Compound  Space group  Functional  Result
AgCuCo2F8  Cmmm  HSE06  theoretical minimum direct band gap 0.41 eV
Sr3ZnPtO6  R-3c, rhombohedral  GW (G0W0 from r2SCAN)  theoretical minimum direct band gap 4.81 eV; VBM quasiparticle weight Z 0.77; renormalisation factor Z at the conduction-band minimum 0.83; bandgap calculated with spin–orbit coupling (SOC) 4.60 eV; theoretical direct gap E_g,dir with spin-orbit coupling included 4.62 eV
BaLaGaSe4  P21/m, monoclinic  HSE06  theoretical minimum direct band gap 2.24 eV; bandgap calculated with spin–orbit coupling (SOC) 1.89 eV
La2FeN3  C2/c  HSE06  theoretical minimum direct band gap 1.66 eV
K2CoO3  Cmcm, orthorhombic  HSE06  theoretical minimum direct band gap 2.30 eV
RbCu2Br3  Pnma, orthorhombic  HSE06  theoretical minimum direct band gap 3.42 eV
AgCdCl4  P21/c, monoclinic  HSE06  theoretical minimum direct band gap 1.56 eV
In2GaBr3  Immm, orthorhombic  HSE06  theoretical minimum direct band gap 1.61 eV; bandgap calculated with spin–orbit coupling (SOC) 1.54 eV